crystal, symmetry, theory, result
LaScPtFeZn4, "Amm2, no. 38", r²SCAN, cell volume (16 atoms) 291.9 Å³; volume per atom 18.24 Å³
Cd2SnO4, "Pbam, no. 55", SevenNet-l3i5 (machine-learned potential), cell volume 186.4 Å³; number of atoms in the cell 14
Cs2Se3, "Cmc2_1, no. 36", r2SCAN+rVV10, cell volume 740.6 Å³; number of formula units Z 4; volume per atom 37.03 Å³
CaNi2In2, "P-1, no. 2", r2SCAN+rVV10, cell volume (Z = 1) 98.73 Å³
Fe6SiSnGe, P-6, PET-OMat-S (machine-learned potential), cell volume (Z = 1) 119.2 Å³
ReP, "P2_13, no. 198", PBE, cell volume 114.9 Å³; number of formula units Z 4
SrGeCl6, "Fm-3m, no. 225", BEEF-vdW, cell volume 1156 Å³; number of atoms in the cell 32
Nb2MnCo2Ga, "R-3m, no. 166", r²SCAN, "cell volume (hexagonal axes, 54 atoms) 754.9 Å³; volume per atom 13.98 Å³"
Ga4N2PAs, I-42m, PBEsol, cell volume 254.0 Å³; number of formula units Z 2
La2Pd2ZnHgGa4, "C222, no. 21", BEEF-vdW, cell volume 422.9 Å³; number of formula units Z 2
ordered Ge1.5Sn1.5N4, "P-6, no. 174", LDA, cell volume 192.2 Å³; number of atoms in the cell 14; volume per atom 13.73 Å³
IrWO4, "I4_1md, no. 109", HSE06, cell volume (24 atoms) 263.4 Å³
Y3Rh2IrSn3, "P-62m, no. 189", r²SCAN, cell volume 189.9 Å³; number of atoms in the cell 9
antiperovskite Ca3PbO, -, r²SCAN, cell volume (Z = 1) 113.1 Å³; volume per atom 22.63 Å³
YbAg, "Pm-3m, no. 221", r²SCAN, cell volume 47.32 Å³; number of atoms in the cell 2; volume per atom 23.66 Å³
rock-salt ScN, -, PBE, cell volume 91.78 Å³; number of formula units Z 4
ZrNi2As2, "I4/mmm, no. 139", r²SCAN, cell volume 149.9 Å³; number of atoms in the cell 10
HoScRu2B4, "Pmn2_1, no. 31", r²SCAN, cell volume 188.2 Å³; number of atoms in the cell 16
KMg4BiP2, "R-3m, no. 166", r2SCAN+rVV10, "cell volume (hexagonal axes, 24 atoms) 618.2 Å³"
HfNiGa, "P-62m, no. 189", PBEsol, cell volume 135.4 Å³; number of atoms in the cell 9; volume per atom 15.05 Å³
AlBN2, "P3m1, no. 156", PBEsol, cell volume (Z = 1) 32.84 Å³
PbGe9, Imm2, PBEsol, cell volume 489.6 Å³; number of atoms in the cell 20
AuSbS2, "P3m1, no. 156", PBE+D3(BJ), cell volume (4 atoms) 102.0 Å³
Ca4Al6WO16, I-43m, r²SCAN, cell volume 820.8 Å³; number of atoms in the cell 54; volume per atom 15.20 Å³